DFT results

Crystal, Symmetry, Method, Result
Ta4B15, P-6m2, DFT-r2SCAN, cell volume 158.3 Å³; number of atoms in the cell 19; volume per atom 8.330 Å³
C10H18Br2N4S2Sn, P-1, PET-MAD-S 1.6+D3(BJ) (machine-learned potential), cell volume 419.2 Å³; number of atoms in the cell 37; volume per atom 11.33 Å³
Y4PdPtAl2, Pmm2, DFT-r2SCAN, cell volume 188.8 Å³; number of atoms in the cell 8
LiMnPO4, Cc, r²SCAN+U, cell volume 352.0 Å³; number of formula units Z 4; volume per atom 12.57 Å³
SnTiBiTlO6, R3m, DFT-r2SCAN, cell volume (hexagonal axes) 410.4 Å³; number of atoms in the cell 30; volume per atom 13.68 Å³
Na12K17, I-43m, DFT-r2SCAN, cell volume 3404 Å³; number of atoms in the cell 58
WCrMo8, P-1, DFT-PBEsol, cell volume 150.0 Å³; number of atoms in the cell 10
MgV2O6 (magnesium metavanadate), C2/m, HISS+SOC, cell volume (Z = 2) 234.0 Å³; volume per atom 13.00 Å³
rock-salt AgF, Fm-3m, DFT-PBEsol, cell volume 116.8 Å³; number of atoms in the cell 8
SnInCs2F6, Fm-3m, DFT-PBEsol, cell volume 803.2 Å³; number of formula units Z 4
MoSeTe, Cm, PBE+D3(BJ), cell volume (Z = 8) 527.8 Å³
Y2TeF4, R-3m, DFT-r2SCAN, "cell volume (hexagonal axes, 21 atoms) 325.3 Å³; volume per atom 15.49 Å³"
LaZnGa, P4/nmm, optB88-vdW, cell volume 142.7 Å³; number of formula units Z 2
GaCaN, P4/nmm, DFT-r2SCAN, cell volume (6 atoms) 95.22 Å³; volume per atom 15.87 Å³
Mg4RbSb3, P4/mmm, LC-ωPBE+SOC, cell volume (Z = 1) 244.8 Å³
Y(CO3)(OH), Amm2, DFT-r2SCAN, cell volume (14 atoms) 182.3 Å³
HfNbO4, I41md, DFT-r2SCAN, cell volume (Z = 4) 295.4 Å³
Sn (tin), R-3m, DFT-PBEsol, cell volume (hexagonal axes) 237.4 Å³; number of atoms in the cell 9; volume per atom 26.38 Å³
YbPtSi, Pnma, DFT-r2SCAN, cell volume 218.6 Å³; number of formula units Z 4
Ca2BN2Cl, R-3m, DFT-r2SCAN, cell volume (hexagonal axes) 317.4 Å³; number of atoms in the cell 18
K2Ag2PuSe4, C2/m, r²SCAN+rVV10, cell volume (18 atoms) 473.2 Å³
AlZn7Ca2, P-4m2, DFT-PBEsol, cell volume 182.5 Å³; number of atoms in the cell 10
Pt6Hf4Cd3Mg, Pm, PET-MAD-S 1.6 (machine-learned potential), cell volume 266.6 Å³; number of formula units Z 1
In3GaAs3P, P4/mmm, DFT-r2SCAN, cell volume 172.0 Å³; number of formula units Z 1